Simulation summary

Ba3GeO5 [I4/mcm]; DFT (r2SCAN); bulk over shear modulus 1.99; longitudinal sound speed 4.65 km/s; transverse sound speed 2.56 km/s; mean sound speed 2.85 km/s; Debye temperature 328 K; minimum lattice thermal conductivity 0.81 W/(m K)
CuRbS [I4/mmm, #139], initially I4/mmm; r²SCAN+D4 (remark: without LO-TO splitting); top optical phonon 418 cm⁻¹
O$_{4}$PdSe [C2/c, #15], T/K = 300; DFT (r2SCAN); lattice thermal conductivity within one 100 nm grain (a) 4.8 W/(m K); lattice thermal conductivity within one 100 nm grain (b) 1.5 W/(m K); lattice thermal conductivity within one 100 nm grain (c) 4.7 W/(m K)
MoO$_{6}$ScW [P$\bar{3}$1c, #163]; r²SCAN+U; gap slope with pressure -17.6 meV/GPa; computed gap slope with log volume 3.07 eV; computed least direct gap slope with log volume 2.46 eV; log moment slope with log volume 0.28; hydrostatic bulk modulus 175 GPa
KAu3S2 [R-3m]; vdW-DF-C09; volume 21.5 Å³ per atom
C$_{13}$H$_{13}$Br$_{3}$O$_{3}$ [P$\bar{1}$, #2]; r²SCAN+rVV10; electrons per atom (filled shells, Br 4p) 5.0; band centre from the valence band top (filled shells, Br 4p) -1.93 eV
ScNiRh4In2 [P4/mmm]; r²SCAN + SOC; orbital moments (spins along c, Ni) 0.073 μB; orbital moments (spins along a, Ni) 0.095 μB
BPt$_{3}$ [Imm2, #44]; DFT (r2SCAN); nearest neighbours (Pt–B) 2.16 Å
Ag$_{2}$Se$_{3}$Si [Cmc2$_{1}$, #36]; r²SCAN+rVV10 shifted to the HSE06 gap; computed onset above band gap 0.38 eV; onset of direct absorption at 10 per μm 2.53 eV; direct absorption at 589 nm 3.2 per μm; efficiency of an ideal solar cell 0.5 μm thick by direct absorption 19.2 %
Mg$_{2}$NiO$_{4}$ [Imma, #74]; r²SCAN+U; highest phonon frequency 758 cm-1; highest longitudinal phonon frequency at gamma 758 cm-1; mean phonon frequency 431 cm-1; Debye temperature of the mean phonon frequency 826 K; widest phonon gap 0 cm-1; zero point energy 80.1 meV/atom
F$_{13}$Hf$_{2}$Na$_{5}$ [C2/m, #12], F-site vacancy (VF), Wyckoff site 8j, x = 0.13, y = 0.27, z = 0.93, optimal growth conditions for forming the defect; r²SCAN with HSE06 band edges (remark: further charges may be stable); formation energy with Fermi level at valence band top (charge +1) -6.08 eV; formation energy with Fermi level at valence band top (charge 0) 1.27 eV; formation energy with Fermi level at valence band top (charge -1) 9.66 eV
ferroelectric LiNbO3 [R3c], Y substituting for Nb, 1 in 8; DFT (r2SCAN); lattice constant a 5.200 Å; lattice constant c 14.12 Å; mean distance from the doped site to its 6 nearest neighbours 2.228 Å; change in volume per atom 3.155 %
delafossite CuN$_{2}$Ta; DFT (r2SCAN); energy of formation -0.70 eV per atom
(103) Ag$_{2}$BeS$_{4}$Sn surface [I$\bar{4}$2m, #121], outermost layer S, subsurface Sn and, on the other side, outermost layer Ag, subsurface S; DFT (r2SCAN); mean surface energy 0.50 J/m²; mean tensile surface stress averaged over directions 0.0 N/m
C$_{6}$H$_{5}$Br$_{3}$Se [C2/c, #15]; r²SCAN+rVV10 shifted to the HSE06 gap; computed onset above band gap 0.11 eV; onset of direct absorption at 10 per μm 2.61 eV; direct absorption at 589 nm 0.00 per μm; efficiency of an ideal solar cell 0.5 μm thick by direct absorption 12.7 %
Au$_{2}$RuY$_{5}$ [Pbam, #55]; DFT (r2SCAN); elastic constant (C44) 26.6 GPa; elastic constant (C55) 27.2 GPa; elastic constant (C66) 24.4 GPa
In$_{11}$Rb$_{8}$ [R$\bar{3}$c, #167]; DFT (r2SCAN); electrons outside the atoms per formula unit 0.07
As$_{2}$InO$_{8}$Y [I$\bar{4}$m2, #119]; G0W0 with the Bethe-Salpeter equation (from r²SCAN); computed optical gap by G0W0 and the Bethe-Salpeter equation 4.92 eV; energy of the lowest direct exciton by G0W0 and the Bethe-Salpeter equation 4.94 eV; computed binding energy of the exciton that the optical gap counts 0.40 eV
BaCaN$_{3}$Ta [Cmcm, #63]; r²SCAN shifted to the HSE06 gap; refractive index at 589 nm (along a) 2.59; refractive index at 589 nm (along b) 2.64; refractive index at 589 nm (along c) 2.74
Nb$_{2}$O$_{15}$P$_{4}$ [P2$_{1}$, #4], C substitutional on O (CO), Wyckoff position 2a (0.48, 0.77, 0.72); r²SCAN with HSE06 band edges (remark: further charges may be stable); transition level above valence band (+2/+1) 2.35 eV; transition level below conduction band (+2/+1) 3.00 eV; transition level above valence band (+1/0) 3.58 eV; transition level below conduction band (+1/0) 1.76 eV
Cl$_{2}$MnO$_{2}$Pb$_{2}$ [C2/m, #12]; r²SCAN+U+rVV10; net moment 0.00 μB per atom
CeFrSe$_{2}$ [R$\bar{3}$m, #166]; r²SCAN+rVV10 shifted to the HSE06 gap; refractive index at 589 nm (across c) 2.18; refractive index at 589 nm (along c) 2.11
SnV$_{5}$ [Cmmm, #65]; DFT-PBEsol; density of states within about 0.2 eV of the Fermi level 0.933 states/eV per atom; shear modulus (Hill average) 74.37 GPa; Young's modulus (Hill average) 196.3 GPa; Poisson's ratio (Hill average) 0.320; longitudinal speed of sound in a polycrystal 6.201 km/s; transverse speed of sound in a polycrystal 3.189 km/s
InPSZn [R3m, #160], P-site vacancy (VP), under the most favorable growth conditions for the defect; r²SCAN with HSE06 band edges (remark: further charges may be stable); formation energy with Fermi level at valence band top (charge +3) 1.07 eV; formation energy with Fermi level at valence band top (charge +2) 1.13 eV; formation energy with Fermi level at valence band top (charge +1) 0.71 eV; formation energy with Fermi level at valence band top (charge 0) 1.59 eV; formation energy with Fermi level at valence band top (charge -1) 2.90 eV